DFT results

Within HSE06, a Cl atom occupying an O site in Al–Hf–O glass (25 at.% Al, 12.5 at.% Hf and 62.5 at.% O) (avg. over sites, E_F = 0 at the VBM, Cl2 and O2 molecule references) (remark: this method failed its lab check; a learned potential made the glass; the carrier often lies away from the defect) is found to have an E_f (q = 0) of 5.22 eV and an E_f (q = -1) of 9.76 eV.

Within r²SCAN, an Y atom occupying an Al site in Al–Si–O glass (25 at.% Al, 12.5 at.% Si and 62.5 at.% O) (averaged over sites, E_F = E_VBM, μ_Y from hcp Y and μ_Al from fcc Al) (remark: the same calculation in HSE06 failed its lab check; a learned potential made the glass) is found to have an E_f (q = +1) of -1.33 eV, an E_f (q = 0) of -1.49 eV and an E_f (q = -1) of 3.23 eV.

Within r²SCAN, a Mo atom occupying a W site in W–O glass (25 at.% W and 75 at.% O) (site-averaged value, E_F = E_v, elemental references Mo and W, each in the A2 (bcc) structure) (remark: the same calculation in HSE06 failed its lab check; a learned potential made the glass) is found to have an E_f (q = +1) of 0.71 eV, an E_f (q = 0) of 0.79 eV, an E_f (q = -1) of 3.33 eV and an E_f (q = -2) of 6.09 eV.

A Zr atom occupying a Hf site in Hf–Si–O glass (16.7 at.% Hf, 16.7 at.% Si and 66.7 at.% O) (mean of the sampled sites, ε_F = ε_VBM, elemental reference states ω-Zr and hcp Hf) was studied in r²SCAN (remark: the same calculation in HSE06 failed its lab check; a learned potential made the glass), where its E_f (q = +1) equals 0.15 eV, its E_f (q = 0) equals 0.15 eV and its E_f (q = -1) equals 4.68 eV.

Within r²SCAN, a Te atom occupying a Ga site in Ga–O glass (40 at.% Ga and 60 at.% O) (mean over sites, Fermi level at the valence band's top, against trigonal Te and α-Ga) (remark: the same calculation in HSE06 failed its lab check; a learned potential made the glass) is found to have an E_f (q = +3) of 0.31 eV, an E_f (q = +2) of 1.48 eV, an E_f (q = +1) of 1.88 eV and an E_f (q = 0) of 5.07 eV.

Within r²SCAN, a neutral I vacancy in CsCl-type cesium iodide (net charge 0, unpaired electrons: 1) (remark: this method missed its lab check) is found to have a defect formation energy (reference: ½ I2, isolated molecule) of 4.08 eV.

Interstitial N in amorphous Al2O3 (mean over sites, Fermi level at the valence band's top, against N2 molecules) was studied in r²SCAN (remark: the same calculation in HSE06 failed its lab check; a learned potential made the glass), where its E_f (q = +1) equals 3.28 eV, its E_f (q = 0) equals 4.09 eV, its E_f (q = -1) equals 6.00 eV, its E_f (q = -2) equals 8.22 eV and its E_f (q = -3) equals 10.96 eV.

Interstitial Cl in amorphous SrTiO3 (mean over sites, Fermi level at the valence band's top, against Cl2 molecules) was studied in r²SCAN (remark: the same calculation in HSE06 failed its lab check; a learned potential made the glass), where its E_f (q = +1) equals -0.40 eV, its E_f (q = 0) equals 0.54 eV and its E_f (q = -1) equals 1.06 eV.